DFT results

crystal & space group & system & functional & remark & result \\
\hline
Zn2SiAs3 & Cm & - & GGA-PBEsol & doubtful: it relaxed to a cell whose proportions differ from the given one's by over 8% & heat of formation -0.10 eV per atom \\
CuLa₂LiO₂Te₂ & P4̄m2 & - & r²SCAN & - & r2SCAN Eg w/o SOC 2.05 eV \\
ordered In₀.₂Al₀.₈P₀.₈As₀.₂ & R3m & - & r²SCAN & - & heat of formation -0.63 eV per atom \\
PdBi₄O₇ & C2/m & - & HSE & - & calculated direct band gap 1.84 eV; bandgap calculated with spin–orbit coupling (SOC) 1.31 eV; calculated minimum direct band gap with spin-orbit coupling 1.79 eV \\
AuYSTe & R3̄m & - & r²SCAN & - & lowest ω_opt(Γ) (< 0 if imaginary) -48.42 cm-1 \\
Zn₂Pt₈Ta & C2/m & - & r²SCAN & - & density of states at the Fermi level 0.70 per eV per atom \\
ZnLuGe & P6₃/mmc & - & SevenNet-l3i5 (machine-learned potential) & - & heat of formation -0.54 eV per atom \\
Mn2As & P4/nmm & - & r²SCAN & - & net spin moment 0.00 μB per atom \\
Pt3Te2Se & R32 & - & GGA-PBEsol & - & heat of formation -0.16 eV per atom \\
RbNa2NpBr6 & R3 & - & r2SCAN+rVV10 shifted to the HSE06 gap & - & threshold energy for direct absorption of 1 per micrometer 5.02 eV; calculated optical absorption onset relative to Eg 1.21 eV; threshold energy for direct absorption of 10 per micrometer 5.17 eV; α_direct at λ = 589 nm 0.00 per μm; limiting efficiency of a 0.5-micrometre-thick solar cell based on the direct absorption spectrum 0.0 % \\
CuIr₂Rh & P4mm & - & r²SCAN & - & plasma frequency 6.39 eV; √⟨v_F²⟩ 5.55 ×10⁵ m/s; bulk resistivity × electron mean free path 7.12 ×10⁻¹⁶ Ω m²; minimum plasma frequency 5.65 eV; largest principal plasma frequency 6.73 eV; ρ × λ (best axis) 6.41 ×10⁻¹⁶ Ω m² \\
Zn2TeSe & P3m1 & at 300 K & r2SCAN+rVV10 & - & phononic part of the thermal conductivity 11 W/mK; phonon thermal conductivity of the isotopically pure crystal 12 W/mK; κph with boundary scattering for 100 nm grains 5.8 W/mK; phonon thermal diffusivity Dph 7.2 mm²/s; ρc_v 1.57 MJ/(m³ K); anharmonic phonon line width in % of frequency (heat-capacity-weighted average) 1.0 \\
NdSb₃Se₆ & P2₁/m & V_Se center & the study of a defect in HSE06 (in r2SCAN+rVV10's lattice) & 4f levels left out & acceptor transition level of the defect above the valence band maximum (HSE06) 0.65 eV; energy distance from the anion vacancy's deepest charge transition level to the closer band edge with the HSE06 hybrid functional 0.52 eV; HSE06 donor ionization energy 0.50 eV \\
zircon-type hafnium(IV) silicate & - & Asᵢ center, in the growth that favours it most & r2SCAN with HSE06 band edges & further charges may be stable & defect formation energy E^f for a mid-gap Fermi level 8.41 eV \\
Mg₉Si₅ & R3̄ & - & r²SCAN & - & in-plane (ab) electron effective mass 0.34 mₑ; effective mass of electrons along the crystallographic c axis 0.26 mₑ \\
InSbSe4 & P2/m & at 600 K & r2SCAN+rVV10 & - & median phonon group velocity (heat-carrying modes, minimum-κ direction) 1.1 km s⁻¹; median lifetime of heat-carrying phonons along the direction of lowest thermal conductivity 21 ps \\
Nb₂Mg₃O₈ & Cmce & - & r²SCAN & - & Nb–O nearest-neighbor distance 1.83 Å; Mg–O nearest-neighbor distance 2.04 Å \\
PrK₂Br₅ & Pnma & at 300 K & r2SCAN+rVV10 & - & third-order force as a percentage of the second-order force for classical thermal displacements 24; percentage share of four-phonon interactions in the scattering of heat-conducting phonons 11; tunnelling contribution as a percentage of thermal conductivity 33 \\
Cu₂BaTeSe & Pnma & Hᵢ center & the study of a defect in DD-RSH-CAM (with r2SCAN's lattice and size correction) & - & donor level below the CBM (DD-RSH-CAM) 1.12 eV; EA − E_VBM of the defect (DD-RSH-CAM) 0.79 eV; deepest defect level from the nearest band edge (DD-RSH-CAM) 0.79 eV; DD-RSH-CAM formation energy of H_i⁺ at the VBM referenced to H₂ gas 1.49 eV \\
NaCaAsO4 & Pnma & - & r2SCAN+SOC & - & VB spin splitting 0.00 meV; spin-splitting coefficient αVB 0.00 eV Å; magnitude of the conduction-band spin splitting 0.00 meV; spin-splitting coefficient α for conduction electrons 0.00 eV Å \\
Pt₂MoTa & P4/mmm & - & r²SCAN & - & calculated energy band gap 0.00 eV \\
AgCuCs₄As₂ & C2/m & at 300 K & r2SCAN+rVV10 & - & phononic part of the thermal conductivity 0.70 W/mK; phonon thermal conductivity of the isotopically pure crystal 0.70 W/mK; κph with boundary scattering for 100 nm grains 0.62 W/mK; phonon thermal diffusivity Dph 0.60 mm²/s; ρc_v 1.17 MJ/(m³ K); anharmonic phonon line width in % of frequency (heat-capacity-weighted average) 5.0 \\
1T-titanium(IV) selenide & - & dilute-limit Mn incorporation & r2SCAN+rVV10 & it replaces Ti; with a chemical potential of -3.91 eV for the replaced atom & solution energy relative to the elemental solute -1.85 eV \\
LaCrReO6 & P-31c & - & HSE & - & calculated energy band gap 1.48 eV \\